Simulation summary

With DFT (r2SCAN), we obtain for CaRhF₆ (P312) a specific isochoric heat capacity c_v at T = 298 K of 0.651 J/g·K. With r2SCAN+U, we obtain for K2NiF6 (Fm-3m) a specific isochoric heat capacity c_v at T = 298 K of 0.740 J/g·K. With r2SCAN+rVV10, we obtain for CuGaBrCl₃ (P1) a specific isochoric heat capacity c_v at T = 298 K of 0.438 J/g·K. With r2SCAN+rVV10, we obtain for MgMnGa4Se8 (C2) a specific isochoric heat capacity c_v at T = 298 K of 0.331 J/g·K. With DFT (r2SCAN), we obtain for Sr₂LaTaN₄ (Pmn2₁) a specific isochoric heat capacity c_v at T = 298 K of 0.294 J/g·K. Calculations on Gd2TeS2 (P-3m1) with r2SCAN+rVV10 yield a specific isochoric heat capacity c_v at T = 298 K of 0.232 J/g·K. Calculations on ordered Mg₀.₅Hg₀.₅Te (Pmn2₁) with r2SCAN+rVV10 yield a specific isochoric heat capacity c_v at T = 298 K of 0.200 J/g·K. With DFT (r2SCAN), we obtain for ThOS (P4/nmm) a specific isochoric heat capacity c_v at T = 298 K of 0.233 J/g·K. Calculations on vacancy-ordered double perovskite Cs₂TiCl₆ with r2SCAN+rVV10 yield a specific isochoric heat capacity c_v at T = 298 K of 0.402 J/g·K. Calculations on Ni₂NbBO₆ (Pnma) with r2SCAN+U yield a specific isochoric heat capacity c_v at T = 298 K of 0.536 J/g·K. With r2SCAN+rVV10, we obtain for BaYCuSe3 (Cmcm) a specific isochoric heat capacity c_v at T = 298 K of 0.274 J/g·K. With r2SCAN+U, we obtain for AlTiO3 (P1) a specific isochoric heat capacity c_v at T = 298 K of 0.709 J/g·K.